Computed values

* orthorhombic AlGa2NP2 (Imm2): N12 cell volume V (Z = 2) 195.0 Å³
* monoclinic Ag2B2SeTe3 (C2): GGA-PBEsol unit cell volume 352.1 Å³, number of formula units Z 2, volume per atom 22.01 Å³
* orthorhombic B4Mn (Pnnm): GGA-PBEsol unit cell volume 71.28 Å³, number of atoms in the cell 10
* RuCoPtNi (P4mm): SevenNet-0 (machine-learned potential) unit-cell volume (Z = 1) 50.40 Å³
* monoclinic Ga2Te5 (Cc): r2SCAN+rVV10 volume of the unit cell 906.1 Å³, number of atoms in the cell 28, volume per atom 32.36 Å³
* tetragonal GaSiTi2 (P4/mbm): r²SCAN unit cell volume 986.2 Å³, number of atoms in the cell 64
* cubic Bi2La2Rh3 (I213): r2SCAN+rVV10 unit-cell volume 677.9 Å³, number of formula units Z 4
* tetragonal Cu2Ga2Sr (P4/nmm): HSE12 unit-cell volume (Z = 2) 193.9 Å³, volume per atom 19.39 Å³
* trigonal AlClGeSr (P3m1): HSE volume of the conventional unit cell (4 atoms) 107.0 Å³, volume per atom 26.74 Å³
* monoclinic AgBrCl (P2/m): r2SCAN+D3(BJ) unit cell volume (Z = 2) 154.6 Å³, volume per atom 25.77 Å³
* La2NiO4 (Fmmm): MACE-MPA-0 (machine-learned potential) volume of the conventional unit cell (28 atoms) 380.2 Å³, volume per atom 13.58 Å³
* ZnHgS2 (P3m1): PBEsol+U+D4 cell volume V 174.4 Å³, number of formula units Z 2